First-principles data

PET-OMat-S (machine-learned potential) predicts that HfNb$_2$C$_2$N [P3m1] has a unit cell volume (Z = 1) of 69.82 Å³.